crystal	space group	theory	result
monoclinic Zr2NiAs	P21/m	r²SCAN	resistivity times mean free path along worst axis 41.7 ×10⁻¹⁶ Ω m²
monoclinic Ba2PdAg	P21/m	r²SCAN	resistivity times mean free path along worst axis 25.5 ×10⁻¹⁶ Ω m²
monoclinic Sc4GeSbSe2	P2/m	r²SCAN	resistivity times mean free path along worst axis 25.4 ×10⁻¹⁶ Ω m²
orthorhombic MgPd2Au5	Pbam	r²SCAN	resistivity times mean free path along worst axis 18.3 ×10⁻¹⁶ Ω m²
orthorhombic Ca3Co2Ga7	Cmmm	r²SCAN	resistivity times mean free path along worst axis 97.6 ×10⁻¹⁶ Ω m²
hexagonal Hf2CrB6	P6/mmm	r²SCAN	resistivity times mean free path along worst axis 28.2 ×10⁻¹⁶ Ω m²; spin polarisation of current -1 %
rhombohedral Zr2NbMoC4	R3m	r²SCAN	resistivity times mean free path along worst axis 21.4 ×10⁻¹⁶ Ω m²
tetragonal Zr3Si	I4/mmm	r²SCAN	resistivity times mean free path along worst axis 16.3 ×10⁻¹⁶ Ω m²
Ca12As5N2	C2/m	r²SCAN+rVV10	resistivity times mean free path along worst axis 189 ×10⁻¹⁶ Ω m²; spin polarisation of current 39 %
orthorhombic La4Ni3Si	Pmm2	r²SCAN	resistivity times mean free path along worst axis 30.3 ×10⁻¹⁶ Ω m²
orthorhombic Hf2Co7	Fmmm	r²SCAN	resistivity times mean free path along worst axis 19.9 ×10⁻¹⁶ Ω m²; spin polarisation of current 37 %
Ba2Au4ZnSn3	P-4m2	r²SCAN	resistivity times mean free path along worst axis 28.0 ×10⁻¹⁶ Ω m²
trigonal EuRhTeO6	P-31c	r²SCAN	resistivity times mean free path along worst axis 288 ×10⁻¹⁶ Ω m²; spin polarisation of current 100 %
monoclinic Ti3CO3	P21/m	r²SCAN	resistivity times mean free path along worst axis 73.5 ×10⁻¹⁶ Ω m²
Mo9Se11	P63/m	r²SCAN	resistivity times mean free path along worst axis 168 ×10⁻¹⁶ Ω m²
orthorhombic ordered PtGe0.5Si0.5	Pmc21	r²SCAN	resistivity times mean free path along worst axis 23.5 ×10⁻¹⁶ Ω m²
monoclinic Y4SnSeS2	P2/m	r²SCAN	resistivity times mean free path along worst axis 28.6 ×10⁻¹⁶ Ω m²
WPt3	Pmmn	r²SCAN	resistivity times mean free path along worst axis 41.7 ×10⁻¹⁶ Ω m²
Sr2Ag3Zn	Fmmm	r²SCAN	resistivity times mean free path along worst axis 20.6 ×10⁻¹⁶ Ω m²
trigonal Rb3KZn2F9	P-3m1	r²SCAN	resistivity times mean free path along worst axis 189 ×10⁻¹⁶ Ω m²; spin polarisation of current -100 %
monoclinic Bi3Te2Se2	C2/m	r²SCAN+rVV10	resistivity times mean free path along worst axis 94.4 ×10⁻¹⁶ Ω m²
In12Sn6Bi	R-3m	r²SCAN	resistivity times mean free path along worst axis 20.9 ×10⁻¹⁶ Ω m²
orthorhombic Ti5Co6Ni	Immm	r²SCAN	resistivity times mean free path along worst axis 26.1 ×10⁻¹⁶ Ω m²; spin polarisation of current 73 %
monoclinic Ti6TaPt5	P2/m	r²SCAN	resistivity times mean free path along worst axis 33.3 ×10⁻¹⁶ Ω m²